Simulation summary

BaGeReO₆ (P312); r2SCAN meta-GGA; energy above hull 56 meV/atom; cohesive energy 5.55 eV/atom; density 6.26 g/cm³; formation energy with spin-orbit coupling -2.154 eV/atom
CaLaPuO₆ (P-31c); r2SCAN meta-GGA; energy above hull 45 meV/atom; cohesive energy 5.94 eV/atom; density 6.14 g/cm³; formation energy with spin-orbit coupling -3.089 eV/atom
BaSr2CaTe4 (P2/m); r²SCAN+rVV10; energy above hull 29 meV/atom; cohesive energy 4.29 eV/atom; density 4.79 g/cm³; formation energy with spin-orbit coupling -1.993 eV/atom
Ge₂SiS₆ (Ibam); r2SCAN meta-GGA; energy above hull 52 meV/atom; cohesive energy 3.82 eV/atom; density 2.80 g/cm³
MgNb₄VO₁₂ (P1); r²SCAN+U; energy above hull 70 meV/atom; density 4.80 g/cm³
HgInSI (P3m1); r²SCAN+rVV10; energy above hull 52 meV/atom; cohesive energy 2.45 eV/atom; density 6.42 g/cm³; formation energy with spin-orbit coupling -0.476 eV/atom
CaZnV₂O₆ (P-1); r²SCAN+U; energy above hull 98 meV/atom; density 3.76 g/cm³
KAgScCl₆ (C2); r²SCAN+rVV10; energy above hull 43 meV/atom; cohesive energy 3.61 eV/atom; density 2.69 g/cm³
LaIn₂PuTe₄ (P2/m); r²SCAN+rVV10; energy above hull 91 meV/atom; cohesive energy 3.99 eV/atom; density 6.56 g/cm³; formation energy with spin-orbit coupling -1.061 eV/atom
CaGe3Cl8 (Cm); r²SCAN+rVV10; energy above hull 100 meV/atom; cohesive energy 3.40 eV/atom; density 2.53 g/cm³
ordered Ba₀.₅Ca₀.₅Te (C2/m); r²SCAN+rVV10; energy above hull 45 meV/atom; cohesive energy 4.34 eV/atom; density 4.79 g/cm³; formation energy with spin-orbit coupling -1.967 eV/atom
La3NSe3 (C2/m); r²SCAN+rVV10; energy above hull 65 meV/atom; cohesive energy 5.83 eV/atom; density 5.82 g/cm³
Rb₂BeCl₄ (P2₁/m); r²SCAN+rVV10; energy above hull 13 meV/atom; cohesive energy 3.67 eV/atom; density 2.80 g/cm³
hemihedrite (Pb₁₀ZnCr₆Si₂O₃₂F₂); r2SCAN meta-GGA; energy above hull 4 meV/atom; cohesive energy 4.78 eV/atom; density 6.44 g/cm³; formation energy with spin-orbit coupling -1.839 eV/atom; vs experiment: density 6.42 g/cm³ (hemihedrite, single crystal, directly measured)
antimony sesquioxide (C2/m); r²SCAN+rVV10; energy above hull 36 meV/atom; cohesive energy 4.24 eV/atom; density 5.59 g/cm³; formation energy with spin-orbit coupling -1.399 eV/atom; vs experiment: Sb2O3 (cubic, Fd-3m): formation enthalpy -708.8 kJ/mol (298 K); Sb2O3 (orthorhombic, Pccn): density 5.7 g/cm³ (approximate); Sb2O3 (phase not stated): cohesive energy 4.0547 eV per atom (0 K)
Ca2InSbO6 (P21/c); r2SCAN meta-GGA; energy above hull 0.0 meV/atom; cohesive energy 5.06 eV/atom; density 5.49 g/cm³; formation energy with spin-orbit coupling -2.435 eV/atom